Computed values

With r²SCAN, we obtain for Ni₇Pt₅ (#47) an electrons per atom (filled shells, Ni 3d) of 8.7, a band centre from the Fermi level (filled shells, Ni 3d) of -2.19 eV, an electrons per atom (filled shells, Pt 5d) of 9.0 and a band centre from the Fermi level (filled shells, Pt 5d) of -3.76 eV.
Calculations on Na5CmO4 (Immm) with r²SCAN yield a hole mass (along a) of 2.6 m_e and a hole mass (along b) of 7.5 m_e.
With r2SCAN+rVV10 with HSE06 band edges, we obtain for trigonal Pr₂O₃(01-11)/tetragonal LaOF(101) (remark: 4f levels left out) a valence offset (film less substrate) of 0.18 eV and a conduction offset (film less substrate) of -1.02 eV.
With r2SCAN+rVV10, we obtain for W₂Te₃S (#8) an energy of formation of -0.28 eV per atom.
With r²SCAN, we obtain for C₂HN₃ (#36) (at T = 300 K) a frequency below which heat is carried in 100 nm grains (50%) of 292 cm-1.
Calculations on Cs₂NaGaH₆ (#225) with GGA-PBEsol yield a lowest optical phonon at the zone centre (negative if imaginary) of 80.82 cm⁻¹, a mean electronic relative permittivity of 4.297, a long-wavelength refractive index (mean over directions) of 2.073 and a birefringence (extraordinary less ordinary index) of 0.000.
Calculations on electrons in MgIn2SnAs4 (I-42m) with r2SCAN + SOC (remark: The undoped crystal's own electrons and holes change the coefficient by 10 μV/K or more up to 10¹⁸ per cm³ at 900 K, and the second set's often at heavier doping and lower temperature too. Those values hang on the gap, and on giving electrons and holes the same relaxation time. r2SCAN usually makes a gap too narrow. HSE06 gives these bands a gap of 0.85 eV) yield a Seebeck coefficient at 300 K (doping 1e+18 per cm³) of -142 μV/K and a Seebeck coefficient at 300 K (doping 1e+19 per cm³) of -45 μV/K.
Calculations on ScInN₂ (#99) with r²SCAN yield a volume of 12.0 Å³ per atom.
Calculations on Ca₅Y₃S₈ (#166) with r²SCAN yield an elastic constant (C11) of 138 GPa, an elastic constant (C12) of 35.8 GPa, an elastic constant (C13) of 48.8 GPa, an elastic constant (C33) of 124 GPa, an elastic constant (C44) of 63.2 GPa and an elastic constant (C14) of -18.4 GPa.
With r2SCAN with HSE06 band edges, we obtain for a vanadium-for-Rh substitution in spinel ZnRh₂O₄ an emission width at 300 K (electron capture at charge +1) of 0.34 eV.
Calculations on MgSe (#223) with HSE yield a calculated least direct gap of 3.37 eV and a calculated band gap with spin-orbit coupling of 3.33 eV. In experiments on MgSe (zinc blende, F-43m), the band gap is 4.05 eV (300 K). In experiments on MgSe (zincblende, F-43m), the band gap is 4.0 eV.
Calculations on CaF2-type CoSi₂ with r²SCAN yield a states at the Fermi level per eV per atom of its element (Co 3d) of 0.42 and a states at the Fermi level per eV per atom of its element (Si 3p) of 0.20.
Calculations on Mg on Cu's site in BaCuSF (P4/nmm) (in the growth that favours it most) with r2SCAN with HSE06 band edges yield a formation energy with Fermi level at valence band top (charge +1) of 0.47 eV and a formation energy with Fermi level at valence band top (charge -1) of 5.55 eV.
Calculations on a (0001)-oriented Cu₃O₂ surface (#166) (terminated by O over 3 Cu) with r²SCAN yield a tensile surface stress averaged over directions of 0.2 N/m.
Calculations on holes in Na₂UTeO₇ (#40) with HSE06 + SOC (remark: The holes are so heavy that they may hop rather than move in bands, which the calculation assumes) yield a highest power factor over relaxation time (300 K) of 7.9 ×10¹⁰ W/(m K² s), a highest power factor over relaxation time (600 K) of 8.8 ×10¹⁰ W/(m K² s) and a highest power factor over relaxation time (900 K) of 7.9 ×10¹⁰ W/(m K² s).
With r2SCAN+rVV10, we obtain for C14H8N6O4Pb (P21212) an energy above hull of 237 meV/atom, a cohesive energy of 5.35 eV/atom, a density of 2.75 g/cm³ and a formation energy with spin-orbit coupling of -0.194 eV/atom.